Computed values

[HSE] Ag2ZnIn2S5 (Cm): theoretical band gap = 1.24 eV
[HSE] Cd(NH3)2I2 (C2/m): theoretical least direct gap = 3.88 eV, theoretical band gap with spin-orbit coupling = 3.75 eV, theoretical least direct gap with spin-orbit coupling = 3.75 eV
[MACE-MPA-0 (machine-learned potential)] stannite-type Cu2CdSnTe4, ε_[100] = -1.5%, uniaxial: energy relative to the unstrained cell = 0.564 meV/atom, uniaxial stress, positive in tension = -0.375 GPa
[r2SCAN+U] AgFeV2O7 (P-1): mean phonon frequency (Ag) = 82 cm-1, mean phonon frequency (Fe) = 231 cm-1, mean phonon frequency (V) = 410 cm-1, mean phonon frequency (O) = 415 cm-1